{"compound": "GdDyH2I4", "space_group": "P-6m2", "method": "r2SCAN+rVV10", "energy offset ΔE to the next same-spin valence band [eV]": 0.20}
{"compound": "tetragonal Rb2PaF6", "space_group": "P4_2/mnm", "method": "r²SCAN", "energy offset ΔE to the next same-spin valence band [eV]": 0.00}
{"compound": "monoclinic ScMoO2", "space_group": "C2/c", "method": "r2SCAN+U", "energy offset ΔE to the next same-spin valence band [eV]": 0.44}
{"compound": "triclinic PbCu2(SeO3)3", "space_group": "P-1", "method": "r²SCAN", "energy offset ΔE to the next same-spin valence band [eV]": 0.05}
{"compound": "Li6CoCl8 Suzuki phase", "method": "r2SCAN+U", "energy offset ΔE to the next same-spin valence band [eV]": 0.15}
{"compound": "monoclinic Mn(HSO4)2", "space_group": "P2_1/c", "method": "r2SCAN+U", "energy offset ΔE to the next same-spin valence band [eV]": 0.12}
{"compound": "trigonal KAgPuBr6", "space_group": "P-31c", "method": "r2SCAN+rVV10", "energy offset ΔE to the next same-spin valence band [eV]": 0.01}
{"compound": "rhombohedral RbCmPo2", "space_group": "R-3m", "method": "r2SCAN+rVV10", "energy offset ΔE to the next same-spin valence band [eV]": 0.01}
{"compound": "monoclinic Li2Al2CrSbO8", "space_group": "Cm", "method": "r2SCAN+U", "energy offset ΔE to the next same-spin valence band [eV]": 0.00}
{"compound": "CuHgPO4", "space_group": "C2/m", "method": "r²SCAN", "energy offset ΔE to the next same-spin valence band [eV]": 0.07}
{"compound": "triclinic Cu2CoSeO6", "space_group": "P-1", "method": "r2SCAN+U", "energy offset ΔE to the next same-spin valence band [eV]": 0.05}
{"compound": "orthorhombic NaAm(CO3)2", "space_group": "Pmc2_1", "method": "r²SCAN", "energy offset ΔE to the next same-spin valence band [eV]": 0.00}